FPbSbZn (space group P4/nmm) by SevenNet-0 (machine-learned potential) → volume of the unit cell (Z = 2) 176.2 Å³
Cs₂GeO₄Pd (space group P4₂/m) by r2SCAN → volume of the unit cell 773.4 Å³, number of atoms in the cell 32
AsGa₇P₆ (space group R3m) by LDA → volume of the unit cell (hexagonal axes) 838.5 Å³, number of atoms in the cell 42, volume per atom 19.96 Å³
Ni₃Sb₂Sn₂ (space group C2/m) by LDA → volume of the unit cell (Z = 2) 243.0 Å³
AgGdP₂Zn (space group P3m1) by r2SCAN → volume of the unit cell 97.80 Å³, number of formula units Z 1
GeHfNbO₈Zr (space group Pm) by PBEsol → volume of the unit cell (Z = 1) 134.7 Å³
CaCu₆In₆ (space group Immm) by r2SCAN → volume of the unit cell 456.0 Å³, number of formula units Z 2
Br₇Ca₄I (space group Cm) by PET-OMAD-S (machine-learned potential) → volume of the unit cell 787.1 Å³, number of formula units Z 2